First-principles data

compound, space group, method, result
BaSrZrTiO6, F-43m, DFT-PBEsol, volume of the conventional unit cell 529.3 Å³; number of formula units Z 4
Sr2BC2N2(CN), Cm, DFT-r2SCAN, volume of the conventional unit cell 293.0 Å³; number of atoms in the cell 18; volume per atom 16.28 Å³
CuIrAl10, Pmmm, DFT-PBEsol, volume of the unit cell (12 atoms) 183.1 Å³; volume per atom 15.26 Å³
LuAP, R3c, SevenNet-0 (machine-learned potential), "cell volume V (hexagonal axes, Z = 6) 309.5 Å³; volume per atom 10.32 Å³"